{"formula": "HfZrVS₆", "sg": "Cm", "case": "alternating spin-up and spin-down (001) planes", "xc": "DFT-LDA", "remark": "doubtful: it includes the strain energy of another functional's geometry", "ΔE with respect to the FM-initialized state [meV per V atom]": 12.00}